DFT results

PET-OMat-S (machine-learned potential) run on ZrIr7 [Fm-3m] finished: shear modulus (Hill average) = 177.7 GPa, Young's modulus (Hill average) = 443.2 GPa, elastic constant C11 = 467.2 GPa, elastic constant C12 = 204.4 GPa, elastic constant C44 = 217.6 GPa, Poisson's ratio (Hill average) = 0.247
r2SCAN meta-GGA run on HgSnAs2 [I-42d] finished: shear modulus (Hill average) = 25.54 GPa, Young's modulus (Hill average) = 66.36 GPa, elastic constant C11 = 76.69 GPa, elastic constant C12 = 44.06 GPa, elastic constant C13 = 44.66 GPa, elastic constant C33 = 75.45 GPa
PET-OMat-S (machine-learned potential) run on AlCo₂YZr [#44] finished: shear modulus (Hill average) = 32.91 GPa, Young's modulus (Hill average) = 90.03 GPa, Poisson's ratio (Hill average) = 0.368, longitudinal speed of sound in a polycrystal = 5.011 km/s, transverse speed of sound in a polycrystal = 2.290 km/s, elastic Debye temperature = 297.7 K
PET-OMat-S (machine-learned potential) run on Ag₂Se₃Si [#36] finished: shear modulus (Hill average) = 13.77 GPa, Young's modulus (Hill average) = 37.46 GPa, highest zone-centre vibration of the computed cell = 427.3 cm⁻¹, Poisson's ratio (Hill average) = 0.360, longitudinal speed of sound in a polycrystal = 3.474 km/s, transverse speed of sound in a polycrystal = 1.624 km/s
Hartree-Fock run on AlGaS₄Sr [#125] finished: shear modulus (Hill average) = 20.62 GPa, Young's modulus (Hill average) = 51.24 GPa, elastic constant C11 = 47.63 GPa, elastic constant C12 = 21.95 GPa, elastic constant C13 = 13.49 GPa
DFT (PBEsol) run on InYTe2 [R3m] finished: shear modulus (Hill average) = 18.77 GPa, Young's modulus (Hill average) = 47.18 GPa, elastic constant C11 = 49.90 GPa, elastic constant C12 = 17.57 GPa, elastic constant C13 = 23.06 GPa, elastic constant C33 = 68.99 GPa
MACE-MPA-0 (machine-learned potential) run on Nb2NiAl3 [P63/mmc] finished: shear modulus (Hill average) = 96.84 GPa, Young's modulus (Hill average) = 242.1 GPa, elastic constant C11 = 300.5 GPa, elastic constant C12 = 92.62 GPa, elastic constant C13 = 94.34 GPa, elastic constant C33 = 290.0 GPa
PET-OMAD-S (machine-learned potential) run on AgAl₂AsSe₂ [#119] finished: shear modulus (Hill average) = 24.06 GPa, Young's modulus (Hill average) = 63.97 GPa, elastic constant C11 = 103.3 GPa, elastic constant C12 = 32.10 GPa, elastic constant C13 = 51.65 GPa, elastic constant C33 = 85.48 GPa
PET-OMAD-S (machine-learned potential) run on AgCu₃MgY [#160] finished: shear modulus (Hill average) = 42.61 GPa, Young's modulus (Hill average) = 111.0 GPa, elastic constant C11 = 153.6 GPa, elastic constant C12 = 63.11 GPa, elastic constant C13 = 63.25 GPa, elastic constant C33 = 159.4 GPa
MACE-MPA-0 (machine-learned potential) run on Cr₂Fe₆MoSi₃ [#71] finished: shear modulus (Hill average) = 87.64 GPa, Young's modulus (Hill average) = 233.4 GPa, highest zone-centre vibration of the computed cell = 347.8 cm⁻¹, Poisson's ratio (Hill average) = 0.332, longitudinal speed of sound in a polycrystal = 6.735 km/s, transverse speed of sound in a polycrystal = 3.378 km/s
SevenNet-0 (machine-learned potential) run on GaNbTa [#194] finished: shear modulus (Hill average) = 22.85 GPa, Young's modulus (Hill average) = 65.56 GPa, elastic constant C11 = 204.7 GPa, elastic constant C12 = 175.2 GPa, elastic constant C13 = 119.0 GPa, elastic constant C33 = 265.8 GPa
DFT (PBEsol) run on wolframite-type O₄ScTa finished: shear modulus (Hill average) = 74.42 GPa, Young's modulus (Hill average) = 196.7 GPa, Poisson's ratio (Hill average) = 0.322, longitudinal speed of sound in a polycrystal = 6.395 km/s, transverse speed of sound in a polycrystal = 3.280 km/s, elastic Debye temperature = 483.2 K